DFT results

PdNb₂ (space group I4/mcm, no. 140) was studied in hybrid DFT (HSE06), where its volume of the conventional unit cell (Z = 4) equals 207.0 Å³.